We ran r2SCAN+SOC on free carriers (electrons) in Ag₂SnF₆ (No. 136) and found that its Seebeck coefficient S at T = 600 K and doping concentration 1e+18 cm⁻³ is -496 μV/K, its Seebeck coefficient S at T = 600 K and doping concentration 1e+19 cm⁻³ is -300 μV/K and its Seebeck coefficient S at T = 600 K and doping concentration 1e+20 cm⁻³ is -127 μV/K.
We ran r2SCAN+SOC on free carriers (electrons) in MgMoN₂ (No. 194) (remark: The undoped crystal's own electrons and holes change the coefficient by 10 μV/K or more up to 10¹⁹ per cm³ at 900 K, and the second set's often at heavier doping and lower temperature too. Those values hang on the gap, and on giving electrons and holes the same relaxation time. r2SCAN usually makes a gap too narrow. HSE06 gives these bands a gap of 1.24 eV) and found that its Seebeck coefficient S at T = 600 K and doping concentration 1e+18 cm⁻³ is -672 μV/K, its Seebeck coefficient S at T = 600 K and doping concentration 1e+19 cm⁻³ is -476 μV/K, its Seebeck coefficient S at T = 600 K and doping concentration 1e+20 cm⁻³ is -278 μV/K and its Seebeck coefficient S at T = 600 K and doping concentration 1e+21 cm⁻³ is -95 μV/K.
When electrons in SrSnGeO5 (C2/c) is calculated with HSE06+SOC, the Seebeck coefficient S at T = 600 K and doping concentration 1e+18 cm⁻³ is -448 μV/K, the Seebeck coefficient S at T = 600 K and doping concentration 1e+19 cm⁻³ is -254 μV/K and the Seebeck coefficient S at T = 600 K and doping concentration 1e+20 cm⁻³ is -94 μV/K.
When p-type carriers in AgHg₂InSe₄ (No. 8) is calculated with r2SCAN+SOC (remark: The undoped crystal's own electrons and holes change the coefficient by 10 μV/K or more up to 10¹⁹ per cm³ at 300 K, up to 10²⁰ at 600 K and up to 10²⁰ at 900 K, and the second set's often at heavier doping and lower temperature too. Those values, of which some even have their sign reversed, hang on the gap, and on giving electrons and holes the same relaxation time. r2SCAN usually makes a gap too narrow. HSE06 gives these bands a gap of 0.23 eV), the Seebeck coefficient S at T = 600 K and doping concentration 1e+18 cm⁻³ is -32 μV/K, the Seebeck coefficient S at T = 600 K and doping concentration 1e+19 cm⁻³ is 8 μV/K, the Seebeck coefficient S at T = 600 K and doping concentration 1e+20 cm⁻³ is 154 μV/K and the Seebeck coefficient S at T = 600 K and doping concentration 1e+21 cm⁻³ is 63 μV/K.
We ran r2SCAN+SOC on electrons in ZnO (R3m) and found that its Seebeck coefficient S at T = 600 K and doping concentration 1e+18 cm⁻³ is -376 μV/K, its Seebeck coefficient S at T = 600 K and doping concentration 1e+19 cm⁻³ is -190 μV/K and its Seebeck coefficient S at T = 600 K and doping concentration 1e+20 cm⁻³ is -63 μV/K.
We ran HSE06+SOC on electrons in Na3As (P63/mmc) and found that its Seebeck coefficient S at T = 600 K and doping concentration 1e+18 cm⁻³ is -289 μV/K and its Seebeck coefficient S at T = 600 K and doping concentration 1e+19 cm⁻³ is -123 μV/K.
We ran HSE06+SOC on electrons in AuCdSb (F-43m) and found that its Seebeck coefficient S at T = 600 K and doping concentration 1e+18 cm⁻³ is 6 μV/K, its Seebeck coefficient S at T = 600 K and doping concentration 1e+19 cm⁻³ is 6 μV/K, its Seebeck coefficient S at T = 600 K and doping concentration 1e+20 cm⁻³ is 6 μV/K and its Seebeck coefficient S at T = 600 K and doping concentration 1e+21 cm⁻³ is 2 μV/K.
We ran r2SCAN+SOC on free carriers (electrons) in stannite Cu₂ZnSiS₄ and found that its Seebeck coefficient S at T = 600 K and doping concentration 1e+18 cm⁻³ is -413 μV/K, its Seebeck coefficient S at T = 600 K and doping concentration 1e+19 cm⁻³ is -224 μV/K and its Seebeck coefficient S at T = 600 K and doping concentration 1e+20 cm⁻³ is -103 μV/K.
When electrons in Cd4Te3Se (Pmm2) is calculated with HSE06+SOC, the Seebeck coefficient S at T = 600 K and doping concentration 1e+18 cm⁻³ is -295 μV/K and the Seebeck coefficient S at T = 600 K and doping concentration 1e+19 cm⁻³ is -126 μV/K.
We ran HSE06+SOC on electrons in Sr3Sn2O7 (Cmcm) and found that its Seebeck coefficient S at T = 600 K and doping concentration 1e+18 cm⁻³ is -469 μV/K, its Seebeck coefficient S at T = 600 K and doping concentration 1e+19 cm⁻³ is -274 μV/K and its Seebeck coefficient S at T = 600 K and doping concentration 1e+20 cm⁻³ is -108 μV/K.
We ran DFT-HSE06 on holes in Li3SmBi2 (P-3m1) and found that its Seebeck coefficient S at T = 600 K and doping concentration 1e+18 cm⁻³ is 0 μV/K, its Seebeck coefficient S at T = 600 K and doping concentration 1e+19 cm⁻³ is 22 μV/K and its Seebeck coefficient S at T = 600 K and doping concentration 1e+20 cm⁻³ is 78 μV/K.
We ran HSE06+SOC on electrons in HgCdS2 (Pna21) and found that its Seebeck coefficient S at T = 600 K and doping concentration 1e+18 cm⁻³ is -322 μV/K, its Seebeck coefficient S at T = 600 K and doping concentration 1e+19 cm⁻³ is -145 μV/K and its Seebeck coefficient S at T = 600 K and doping concentration 1e+20 cm⁻³ is -46 μV/K.